Rb2NbBr2I4 [C2/m] (+1% uniaxial strain along [100]) was studied in r2SCAN, where its distance from Nb to its farthest first-shell neighbor equals 2.830 angstrom.